First-principles data

Task: estimate the r2SCAN result for Ge1 Ni4 Si1 (P4/mmm, No. 123).
Answer: unit cell volume 76.00 Å³ and number of formula units Z 1